OsPS (P21/c, No. 14)
functional: r²SCAN
bulk modulus divided by modulus of rigidity: 1.42
longitudinal sound velocity: 6.58 km s⁻¹
S-wave velocity VS: 3.97 km s⁻¹
average elastic wave velocity vm: 4.39 km s⁻¹
characteristic Debye temperature Θ: 528 K
glass limit of κ_lat: 1.3 W/m·K

Cs2Rb3Br5 (C2/m)
functional: r2SCAN+rVV10
E_form: -1.96 eV/atom

ZnMn3Te4 (P-43m, No. 215), V(Te)^×, Te-rich chemical potentials
functional: r2SCAN+rVV10
E_f: 3.63 eV

NiPt2Te6 (R-3)
functional: PBEsol+DMFT
largest local d moment surviving at long times in the paramagnet: 0.149 Bohr magnetons
instantaneous d-shell moment (maximum over sites): 1.012 Bohr magnetons
quasiparticle mass enhancement: 1.109

BaSr2CaSe4 (P2/m, No. 10)
functional: r2SCAN+rVV10
modulus of rigidity (G): 29.3 GPa
E-modulus: 72.5 GPa
Poisson coefficient: 0.24
D_calc: 4.51 g/cm3
bulk modulus of elasticity: 46.3 GPa
A^U: 0.73

antiperovskite Y3SnC
functional: PBEsol+SOC
electron-phonon coupling strength: 0.22
share of the total EPC constant due to the three lowest-frequency phonon branches: 16 %
SC transition temperature (Tc): 0.00 K
anisotropic Tc: 0.00 K
electronic specific heat coefficient γ including electron-phonon enhancement: 6.0 mJ/(K² mol of formula units)
spin-summed Fermi-level DOS: 0.41 per eV per atom

MnVSe4 (C2/m)
functional: r2SCAN+rVV10
modulus of rigidity (G): 22.4 GPa
E-modulus: 56.9 GPa
Poisson coefficient: 0.27
D_calc: 5.64 g/cm3
bulk modulus of elasticity: 35.9 GPa
A^U: 2.0

cubic TmMg(110)/orthorhombic AgCuS(110) stack
functional: r2SCAN+rVV10
shortest interfacial contact distance: 2.56 Å
interfacial dipole energy: -0.84 eV